When Ni3S (C2/m) (+3.6% shear strain between [010] and [100]) is calculated with PBEsol+DMFT, the largest lasting moment of a d shell in the paramagnet is 0.185 μB, the largest instantaneous moment of a d shell is 1.024 μB and the mass enhancement of the quasiparticles is 1.711.